DFT results

With r²SCAN, we obtain for In4 Sr3 (space group Immm, no. 71) a unit cell volume (14 atoms) of 469.8 Å³.
With r²SCAN+U, we obtain for Cl6 Co4 O1 (space group F-43m, no. 216) a cell volume of 1025 Å³ and a number of formula units Z of 4.
Calculations on Ag1 Cs4 Ga1 Te4 (space group I222, no. 23) with r²SCAN yield a unit cell volume (20 atoms) of 892.4 Å³.
Calculations on Ga1 In1 La2 O6 (space group R3, no. 146) with MACE-MPA-0 (machine-learned potential) yield a volume of the unit cell (hexagonal axes, 30 atoms) of 435.6 Å³.
With r²SCAN+U+rVV10, we obtain for Br4 I1 Ni1 (space group C2/c, no. 15) a conventional cell volume (Z = 4) of 740.4 Å³ and a volume per atom of 30.85 Å³.
Calculations on Al2 Fe3 Si4 (space group Cmcm, no. 63) with r²SCAN yield a cell volume of 438.5 Å³ and a number of formula units Z of 4.
With r²SCAN, we obtain for Mo1 Sc1 (space group Pm-3m, no. 221) a volume of the conventional unit cell (2 atoms) of 37.58 Å³.
Calculations on half-Heusler YPtSb with HSEsol yield a unit cell volume of 275.9 Å³ and a number of atoms in the cell of 12.
With r²SCAN, we obtain for Ca1 Rh5 Sb2 (space group Immm, no. 71) a unit cell volume (16 atoms) of 292.2 Å³.
Calculations on YGaGe2 (space group P4/mmm) with MACE-MPA-0 (machine-learned potential) yield a unit cell volume of 80.54 Å³ and a number of formula units Z of 1.
Calculations on CuI (space group P3m1) with r²SCAN+D3 yield a unit cell volume of 313.7 Å³, a number of atoms in the cell of 12 and a volume per atom of 26.14 Å³.
Calculations on Ni1 Pd1 Sn2 (space group Pmn2$_1$, no. 31) with PET-OMat-S (machine-learned potential) yield a unit cell volume of 147.9 Å³ and a number of formula units Z of 2.
Calculations on O3 Sr1 Ti1 (space group P4mm, no. 99) with CHGNet 0.3.0 (machine-learned potential) yield a unit-cell volume (5 atoms) of 61.77 Å³ and a volume per atom of 12.35 Å³.
With r²SCAN, we obtain for C1 Ca1 Cs1 F1 O3 (space group P-6m2, no. 187) a unit-cell volume (Z = 1) of 113.0 Å³ and a volume per atom of 16.15 Å³.
Calculations on Nb3 P4 Ta1 (space group C2/m, no. 12) with MACE-MPA-0 (machine-learned potential) yield a unit cell volume of 261.1 Å³ and a number of atoms in the cell of 16.
With EAM (force field), we obtain for 4H-Au (space group P6$_3$/mmc, no. 194) a unit-cell volume of 67.32 Å³ and a number of atoms in the cell of 4.
Calculations on MgHF (space group Ima2) with PET-MAD-S 1.6 (machine-learned potential) yield a conventional cell volume (Z = 8) of 253.2 Å³ and a volume per atom of 10.55 Å³.
Calculations on N3 Ta1 V2 (space group R32, no. 155) with r²SCAN yield a cell volume V (hexagonal axes) of 168.0 Å³, a number of formula units Z of 3 and a volume per atom of 9.333 Å³.
Calculations on Lu1 Mg6 Sc1 (space group P-6m2, no. 187) with GGA-PBEsol yield a volume of the unit cell (8 atoms) of 184.6 Å³.
With GGA-PBE, we obtain for Mn1 Rb1 S4 V1 (space group I-4, no. 82) a unit cell volume of 396.9 Å³ and a number of atoms in the cell of 14.
Calculations on AgCu2Al2In2 (space group Amm2) with PET-OMat-S (machine-learned potential) yield a conventional cell volume (28 atoms) of 499.0 Å³.
Calculations on Cs1 Hg1 Tl1 (space group Pnma, no. 62) with r²SCAN yield a unit cell volume of 459.4 Å³ and a number of atoms in the cell of 12.
With PET-OMat-S (machine-learned potential), we obtain for Al1 O3 Y1 (space group R-3c, no. 167) a unit cell volume (hexagonal axes) of 310.7 Å³ and a number of atoms in the cell of 30.
Calculations on NaScMo2O8 (space group P-3m1) with r²SCAN yield a cell volume (Z = 1) of 185.8 Å³.
Calculations on Te2 Ti1 (space group P6$_3$mc, no. 186) with rVV10 yield a conventional cell volume of 170.2 Å³, a number of formula units Z of 2 and a volume per atom of 28.37 Å³.
Calculations on As1 Sc2 Se1 (space group Imma, no. 74) with r²SCAN yield a unit cell volume (32 atoms) of 654.1 Å³.
Calculations on chalcopyrite MgSiP$_2$ with revPBE yield a volume of the unit cell (16 atoms) of 344.8 Å³ and a volume per atom of 21.55 Å³.
Calculations on Al1 Rh1 Ti2 (space group I4/mmm, no. 139) with r²SCAN yield a conventional cell volume of 244.6 Å³ and a number of formula units Z of 4.
With r²SCAN, we obtain for La2Th2C3 (space group R-3m) a unit cell volume (hexagonal axes, 21 atoms) of 493.7 Å³.
Calculations on Al1 Ru1 Ti2 (space group P4/mmm, no. 123) with PET-OMat-S (machine-learned potential) yield a cell volume (4 atoms) of 61.44 Å³.
With LAK, we obtain for A15 Ti$_3$Sb a volume of the conventional unit cell of 145.5 Å³, a number of atoms in the cell of 8 and a volume per atom of 18.19 Å³.
With DFT-LDA, we obtain for O6 Sn2 Ti1 Zr1 (space group Fm-3m, no. 225) a unit-cell volume of 504.7 Å³, a number of atoms in the cell of 40 and a volume per atom of 12.62 Å³.